Calculated properties

According to DFT (r2SCAN), CuLa [Pm3̄m] has an energy above the convex hull of 52 meV/atom, an atomization energy per atom of 4.02 eV atom⁻¹, a N(E_F) of 0.68 per eV per atom, an unenhanced Sommerfeld coefficient γ of 3.22 mJ/(mol K²) and a density ρ of 6.92 g cm⁻³.

At the DFT (r2SCAN) level, La2CoPN [P21/m] shows an energy above the convex hull of 140 meV/atom, an atomization energy per atom of 5.35 eV atom⁻¹, a N(E_F) of 0.37 per eV per atom, an unenhanced Sommerfeld coefficient γ of 4.35 mJ/(mol K²) and a density ρ of 6.46 g cm⁻³.

According to r2SCAN+rVV10, Sb8Se9S3 [P-1] has a vibrational entropy at 50 K of 144 J/(mol K), a vibrational entropy at 100 K of 350 J/(mol K), a vibrational entropy at 200 K of 640 J/(mol K), a vibrational entropy at 298 K of 828 J/(mol K), a vibrational entropy at 600 K of 1170 J/(mol K) and a vibrational entropy at 1000 K of 1422 J/(mol K).

According to r2SCAN+rVV10, Al₂Na₂S₃Te [C2] has an isochoric molar heat capacity at 50 K of 54.4 J/(mol K), an isochoric molar heat capacity at 100 K of 107.2 J/(mol K), an isochoric molar heat capacity at 200 K of 158.4 J/(mol K), an isochoric molar heat capacity at 298 K of 177.6 J/(mol K), an isochoric molar heat capacity at 600 K of 193.6 J/(mol K) and an isochoric molar heat capacity at 1000 K of 197.6 J/(mol K).

At the DFT (r2SCAN) level, Cu4GaGe [Cmcm] shows an energy above the convex hull of 71 meV/atom, an atomization energy per atom of 3.72 eV atom⁻¹, a N(E_F) of 0.31 per eV per atom, an unenhanced Sommerfeld coefficient γ of 4.38 mJ/(mol K²) and a density ρ of 8.26 g cm⁻³.

At the r2SCAN+U level, Fe₃O₈Te [P2] shows an isochoric molar heat capacity at 50 K of 18 J/(mol K), an isochoric molar heat capacity at 100 K of 73 J/(mol K), an isochoric molar heat capacity at 200 K of 170 J/(mol K), an isochoric molar heat capacity at 298 K of 223 J/(mol K), an isochoric molar heat capacity at 600 K of 276 J/(mol K) and an isochoric molar heat capacity at 1000 K of 290 J/(mol K).

At the r2SCAN+rVV10 level, As₂Br₂ClHg₆ [P1̄] shows an energy above the convex hull of 95 meV/atom, an atomization energy per atom of 1.59 eV atom⁻¹, a N(E_F) of 0.10 per eV per atom, an unenhanced Sommerfeld coefficient γ of 2.6 mJ/(mol K²), a density ρ of 8.58 g cm⁻³ and a formation energy E_f calculated with spin–orbit coupling (SOC) of -0.230 eV atom⁻¹.

At the DFT (r2SCAN) level, BaFe₃Ge₂ [P6₃/mmc] shows an energy above the convex hull of 105 meV/atom, an atomization energy per atom of 4.18 eV atom⁻¹, a N(E_F) of 0.65 per eV per atom, an unenhanced Sommerfeld coefficient γ of 9.24 mJ/(mol K²) and a density ρ of 6.55 g cm⁻³.

According to r2SCAN+rVV10, Ba₅O₂P₂ [Fmmm] has a vibrational entropy at 50 K of 70.2 J/(mol K), a vibrational entropy at 100 K of 159.3 J/(mol K), a vibrational entropy at 200 K of 285.3 J/(mol K), a vibrational entropy at 298 K of 368.1 J/(mol K), a vibrational entropy at 600 K of 520.2 J/(mol K) and a vibrational entropy at 1000 K of 633.6 J/(mol K).

According to r2SCAN+rVV10, PaSeBr [Pmmn] has an energy above the convex hull of 96 meV/atom, an atomization energy per atom of 5.20 eV atom⁻¹, a N(E_F) of 0.44 per eV per atom, an unenhanced Sommerfeld coefficient γ of 3.15 mJ/(mol K²), a density ρ of 7.23 g cm⁻³ and a formation energy E_f calculated with spin–orbit coupling (SOC) of -1.517 eV atom⁻¹.

At the DFT (r2SCAN) level, AsPd₂SbSr [I4/mmm] shows an energy above the convex hull of 20 meV/atom, an atomization energy per atom of 3.91 eV atom⁻¹, a N(E_F) of 0.40 per eV per atom, an unenhanced Sommerfeld coefficient γ of 4.65 mJ/(mol K²), a density ρ of 7.54 g cm⁻³ and a formation energy E_f calculated with spin–orbit coupling (SOC) of -0.826 eV atom⁻¹.

At the PBEsol+DMFT level, NiTa₇ [Pm3̄] shows an electronic specific heat coefficient C_el/T of 30.960 mJ/(mol K²).

At the r2SCAN, quasi-harmonic to first order, at constant pressure, with the electrons' part, if any level, GaLa₃O₆ [Cmc2₁] shows a C_P (r²SCAN, T = 300 K) of 210 J/(mol K).

According to PBEsol+DMFT, BaNiPb₃ [I4mm] (on the lattice of BaPdPb3) has an electronic specific heat coefficient C_el/T of 5.150 mJ/(mol K²).

According to DFT (r2SCAN), GeMnO [P1] has an energy above the convex hull of 291 meV/atom, an atomization energy per atom of 4.30 eV atom⁻¹, a N(E_F) of 0.19 per eV per atom, an unenhanced Sommerfeld coefficient γ of 1.38 mJ/(mol K²) and a density ρ of 5.34 g cm⁻³.

At the PBEsol+DMFT level, Rh3Ni [Pm-3m] shows an electronic specific heat coefficient C_el/T of 31.948 mJ/(mol K²).

According to r2SCAN+U, chromium(II) oxide (CrO) [Cccm] has an isochoric molar heat capacity at 50 K of 5.4 J/(mol K), an isochoric molar heat capacity at 100 K of 15.2 J/(mol K), an isochoric molar heat capacity at 200 K of 30.0 J/(mol K), an isochoric molar heat capacity at 298 K of 38.2 J/(mol K), an isochoric molar heat capacity at 600 K of 46.4 J/(mol K) and an isochoric molar heat capacity at 1000 K of 48.6 J/(mol K).

At the DFT (r2SCAN) level, AgF₆Te [Fm3̄m] shows an isochoric molar heat capacity at 50 K of 68.8 J/(mol K), an isochoric molar heat capacity at 100 K of 120.8 J/(mol K), an isochoric molar heat capacity at 200 K of 164.0 J/(mol K), an isochoric molar heat capacity at 298 K of 180.8 J/(mol K), an isochoric molar heat capacity at 600 K of 194.4 J/(mol K) and an isochoric molar heat capacity at 1000 K of 197.6 J/(mol K).

According to DFT (r2SCAN), Pd₂SY₆ [P2₁/c] has an energy above the convex hull of 27 meV/atom, an atomization energy per atom of 4.89 eV atom⁻¹, a N(E_F) of 0.86 per eV per atom, an unenhanced Sommerfeld coefficient γ of 18.27 mJ/(mol K²) and a density ρ of 5.41 g cm⁻³.

At the r2SCAN+rVV10 level, amorphous 57.3Ta₂O₅-38.7SiO₂-4Al₂O₃ (mol%) (remark: a learned potential made the glass) shows a phonon contribution to the entropy at 300 K of 2.26 k_B per atom and a phonon zero-point energy of 79.9 meV/atom.

At the DFT (r2SCAN) level, InRh₂Zr [Fm3̄m] shows an energy above the convex hull of 25 meV/atom, an atomization energy per atom of 5.57 eV atom⁻¹, a N(E_F) of 0.72 per eV per atom, an unenhanced Sommerfeld coefficient γ of 6.80 mJ/(mol K²) and a density ρ of 10.1 g cm⁻³.

According to PBEsol+DMFT, Cr₅Si [P3̄m1] (on the lattice of Fe5Si) has an electronic specific heat coefficient C_el/T of 13.140 mJ/(mol K²).

At the r2SCAN+rVV10 level, CdAs2 [I4122] shows a vibrational entropy at 50 K of 19.2 J/(mol K), a vibrational entropy at 100 K of 47.1 J/(mol K), a vibrational entropy at 200 K of 89.1 J/(mol K), a vibrational entropy at 298 K of 117.0 J/(mol K), a vibrational entropy at 600 K of 168.0 J/(mol K) and a vibrational entropy at 1000 K of 205.8 J/(mol K).

According to DFT (r2SCAN), CPtTi₃ [Imma] has an energy above the convex hull of 0.0 meV/atom, an atomization energy per atom of 6.41 eV atom⁻¹, a N(E_F) of 0.33 per eV per atom, an unenhanced Sommerfeld coefficient γ of 3.90 mJ/(mol K²), a density ρ of 8.21 g cm⁻³ and a formation energy E_f calculated with spin–orbit coupling (SOC) of -0.941 eV atom⁻¹.